First-principles data

[r2SCAN] La3Si2B12 in #65: total spin moment per formula unit = 0.00 μB
[r2SCAN] Ti6TaPd9 in P4/mmm: total spin moment per formula unit = 0.00 μB
[r2SCANh] Mg3MoN4 in Pmn21: total spin moment per formula unit = 0.00 μB
[HSE06] Pb2SnGeTe4 in #160: total spin moment per formula unit = 0.00 μB
[r2SCAN+rVV10] SrLaI4 (strontium lanthanum iodide) in #15: total spin moment per formula unit = 0.00 μB
[PBEsol] VSe2 (vanadium selenide) in #164: total spin moment per formula unit = 0.00 μB
[r2SCAN] CsGaTeSe in #71: total spin moment per formula unit = 0.00 μB
[LDA] Ca3Zr2Nb2N8 in C2: total spin moment per formula unit = 0.00 μB
[HSE06] MnVO3 (manganese vanadium oxide) in #161: total spin moment per formula unit = 0.00 μB
[r2SCAN] intermetallic NiRh2Ga3 in #123: total spin moment per formula unit = 0.00 μB
[r2SCAN] ScSi3N5 in Pnma: total spin moment per formula unit = 0.00 μB
[r2SCAN+SOC] Sc3TiO (scandium titanium oxide) in #221 (remark: not the ground state): total spin moment per formula unit = 3.27 μB